DFT results

C15H14Cl2CuN6O2 (space group P-1) / r²SCAN+rVV10 / average QTAIM charge of Cu 1.05 e / average QTAIM charge of C 0.16 e / average QTAIM charge of O -0.67 e / average QTAIM charge of N -0.34 e / average QTAIM charge of H 0.08 e / average QTAIM charge of Cl -0.60 e